| compound | symmetry | theory | remark | result |
|---|---|---|---|---|
| TlUF₆ | R3̄ | LDA+U | - | cell volume (hexagonal axes, 24 atoms) 371.6 Å³; volume per atom 15.48 Å³ |
| Hf₃Pd₂ZnAl₃ | P6̄2m | r2SCAN | - | volume of the conventional unit cell 155.5 Å³; number of atoms in the cell 9 |
| caesium borohydride | F4̄3m | r2SCAN | - | unit-cell volume (24 atoms) 394.8 Å³ |
| Mn₄ZnSSeTe₃ | Cm | PBEsol | not the ground state | unit cell volume (Z = 2) 528.8 Å³; volume per atom 26.44 Å³ |
| In5P2As3 | R3m | GFN1-xTB (tight binding) | - | unit-cell volume (hexagonal axes) 822.1 Å³; number of formula units Z 3 |
| InAlPSb | P-4m2 | SevenNet-l3i5 (machine-learned potential) | - | conventional cell volume 225.5 Å³; number of atoms in the cell 8 |
| Sn₂Si₃Ge₃ | Pm | PET-OMAD-S (machine-learned potential) | - | cell volume 195.0 Å³; number of formula units Z 1; volume per atom 24.38 Å³ |
| CuHf₂As₃ | P4̄m2 | HSE06 | - | cell volume V 108.4 Å³; number of formula units Z 1; volume per atom 18.07 Å³ |
| L10 NiFe | P4/mmm | PBEsol | - | unit cell volume (2 atoms) 21.52 Å³ |
| MnNiP | P4/nmm | r2SCAN+rVV10 | - | unit cell volume (6 atoms) 73.78 Å³ |
| EuCO3 | P21/m | r2SCAN | - | unit cell volume (10 atoms) 131.6 Å³; volume per atom 13.16 Å³ |
| PTaO₄ | Cmmm | r2SCAN | - | cell volume (Z = 2) 113.5 Å³ |
| beta-GaS | P63/mmc | MACE-MPA-0+D3(BJ) (machine-learned potential) | - | volume of the conventional unit cell 176.7 Å³; number of formula units Z 4 |
| BeMg₄S₄Te | R3m | PBEsol | - | unit cell volume (hexagonal axes) 680.4 Å³; number of formula units Z 3; volume per atom 22.68 Å³ |
| hP12-tungsten diboride | P6₃/mmc | rev-vdW-DF2 | - | cell volume V (Z = 4) 110.2 Å³ |
| Ag₆AsPS₈ | Pm | r2SCAN | - | cell volume V 352.8 Å³; number of atoms in the cell 16 |